Calculations on the (411) surface plane of Ta$_{5}$GaSn$_{2}$ in I4/mcm with r2SCAN yield an E$_{surf}$ of 2.00 J/m².

Calculations on the (110) surface plane of Fe$_{4}$ZnGa in C2/m (7.0-Å-thick slab) with r2SCAN+SOC yield an E$_{surf}$ of 1.42 J/m².